Formula & Symmetry & System & Theory & Remark & Result \\
\hline
C$_{16}$H$_{11}$Cl$_2$CuN$_3$O$_2$ & P-1, no. 2 & - & DFT-HSE06 & - & sizes of the largest moments within atomic spheres (Cu) 0.69 μB \\
CsAlF$_4$ & P4/mmm, no. 123 & - & PET-OMat-S+D3(BJ) (machine-learned potential) & - & highest zone-centre vibration of the computed cell 667.0 cm⁻¹ \\
SnO$_2$(110) (P4$_2$/mnm) covered by Nb$_3$Se$_4$(10-10) (P6$_3$/m) & - & - & r2SCAN+rVV10 & this method failed a lab check: work of separation & work of separation 1.44 J/m² \\
BaLaCuTe3 & Pnma & - & r2SCAN+rVV10 and r2SCAN & - & electron Frohlich coupling 1.32; electron polaron binding 23 meV; electron polaron mass 0.71 m_e; hole Frohlich coupling 1.32; hole polaron binding 23 meV; hole polaron mass 0.69 m_e \\
Sc$_3$ZrO$_6$ & P2$_1$/m, no. 11 & N dopant on an O site (N$_{O}$) (site 2 of 6), 1 in 24 & DFT-HSE06 & - & substitution energy 2.99 eV \\
SrLa$_2$Sb$_2$ & P4/mbm, no. 127 & - & r2SCAN+rVV10 & - & field gradient Vzz (La) -9.17 ×10²¹ V/m²; quadrupole coupling size (La) 45.7 MHz; highest NQR line (La) 9.33 MHz \\
PbMn$_2$F$_6$ & P-31m, no. 162 & - & DFT-PBEsol & - & mean electron mass 0.63 m_e \\
SrMg$_7$O$_8$ & P3m1, no. 156 & - & r2SCAN0+SOC & - & computed band gap 5.69 eV \\
Cs$_2$VI$_2$Br$_4$ & I4/mmm, no. 139 & - & r2SCAN+U+rVV10 shifted to the HSE06 gap & - & refractive index at 589 nm (across c) 2.16; refractive index at 589 nm (along c) 1.70 \\
PdPtCuGe & F-43m, no. 216 & - & DFT-r2SCAN & - & states at Fermi level with spin-orbit coupling 0.46 per eV per atom \\
a-Ga$_{0.8}$La$_{0.2}$O$_{0.91}$N$_{0.39}$ in contact with GaN & - & - & r2SCAN with hybrid band edges & a learned potential made the glass & hole barrier -0.234 eV \\
IrSiTe & P2$_1$/c, no. 14 & - & DFT-PBEsol & - & computed smallest direct gap 1.253 eV \\